Computed values

formula, space group, method, result
UBeKS₄, "P2₁/m, #11", r2SCAN, ΔE to next VB (same spin) 0.23 eV
CrCsP₂TeS₆, "C2, #5", r²SCAN+rVV10, ΔE to next VB (same spin) 0.17 eV
MnZnSrSe₃, "Cmcm, #63", r2SCAN, ΔE to next VB (same spin) 0.00 eV
PrCe₂K₃S₆, "C2/m, #12", r²SCAN+rVV10, ΔE to next VB (same spin) 0.00 eV; energy spacing ΔE between the α- and β-spin valence-band tops 2.04 eV
Rb2ZnCrS4, Fddd, r²SCAN+rVV10, ΔE to next VB (same spin) 0.01 eV
CsFeSbF6, P1, r²SCAN+U, ΔE to next VB (same spin) 1.47 eV; energy spacing ΔE between the α- and β-spin valence-band tops 1.31 eV
Ba2NpHfO6, C2/m, r2SCAN, ΔE to next VB (same spin) 0.00 eV
MnK₂I₂Br₂, "C2/m, #12", r²SCAN+U+rVV10, ΔE to next VB (same spin) 0.14 eV
perovskite potassium trifluoronickelate, "Pm3̄m, #221", r²SCAN+U, ΔE to next VB (same spin) 0.00 eV
Gd₃BO₃S₃, "P1̄, #2", r2SCAN, ΔE to next VB (same spin) 0.17 eV
Cs₂CoC₂O₆, "C2/m, #12", r²SCAN+U+rVV10, ΔE to next VB (same spin) 0.25 eV
Cr₂Ga₂Bi₂O₉, "Pbam, #55", r²SCAN+U, ΔE to next VB (same spin) 0.00 eV
IrAlInO₆, "P3̄1c, #163", r2SCAN, ΔE to next VB (same spin) 0.00 eV
PbHgNpBr6, P-31c, r²SCAN+rVV10, ΔE to next VB (same spin) 0.01 eV